First-principles data

Within r2SCAN+rVV10, ilmenite VCoO3 [R-3] is found to have a magnetization M of 0.00 μB/atom.